DFT results

Formula, Space group, Theory, Hole mass (harmonic mean over directions) [m_e]
CaTlTeI, R3m, DFT-r2SCAN, 0.472